Computed values

We ran DD-RSH-CAM on a Fe_Mg center in Cs4Mg3H10 in Cmce (at (0, 0, 0), Wyckoff 4a) and found that its transition level above valence band (+1/0) is 3.28 eV, its transition level below conduction band (+1/0) is 2.37 eV, its transition level above valence band (0/-1) is 3.55 eV and its transition level below conduction band (0/-1) is 2.10 eV.

We ran r²SCAN with HSE06 band edges on a V_Y center in yttrium sulfide in Pnma (crystallographic site 4c, frac. coords. [0.19, 0.25, 0.5]) (remark: further charges may be stable) and found that its transition level above valence band (+1/-3) is 0.92 eV and its transition level below conduction band (+1/-3) is 0.53 eV.

We ran r²SCAN+rVV10 with HSE06 band edges on a Ge_Sb center in GST124 in R3m (at (0, 0, 0.57), Wyckoff 3a) (remark: Its formation energy is below zero at every Fermi level, so either the crystal takes up this defect in bulk, or a competing phase that would limit it isn't listed) and found that its transition level above valence band (0/-1) is 0.00 eV and its transition level below conduction band (0/-1) is 0.40 eV.

When a N_O center in Bi2O2(SeO4) in Ccce (16i site at (0.16, 0.18, 0.41)) is calculated with r²SCAN with HSE06 band edges (remark: further charges may be stable), the transition level above valence band (+3/-1) is 1.86 eV and the transition level below conduction band (+3/-1) is 1.67 eV.

We ran HSE06 on a H_i center in CuNbO3 in C2/m and found that its transition level above valence band (+1/0) is 1.63 eV and its transition level below conduction band (+1/0) is 0.58 eV.

When a N_O center in neodymium metaborate in C2/c (8f lattice site located at 0.11, 0.11, 0.71) is calculated with r²SCAN with HSE06 band edges (remark: 4f levels left out), the transition level above valence band (0/-1) is 2.65 eV and the transition level below conduction band (0/-1) is 4.73 eV.

When a Se_Cd center in wurtzite cadmium selenide is calculated with r²SCAN+rVV10 with HSE06 band edges (remark: further charges may be stable), the transition level above valence band (+2/+1) is 0.15 eV, the transition level below conduction band (+2/+1) is 1.43 eV, the transition level above valence band (+1/0) is 0.45 eV, the transition level below conduction band (+1/0) is 1.14 eV, the transition level above valence band (0/-2) is 1.56 eV and the transition level below conduction band (0/-2) is 0.02 eV.

When the Be_Al-Li_Al complex in wurtzite aluminum nitride in P63mc is calculated with HSE06, the transition level above valence band (+1/0) is 0.43 eV, the transition level below conduction band (+1/0) is 5.17 eV, the transition level above valence band (0/-1) is 0.95 eV, the transition level below conduction band (0/-1) is 4.65 eV, the transition level above valence band (-1/-2) is 1.59 eV and the transition level below conduction band (-1/-2) is 4.01 eV.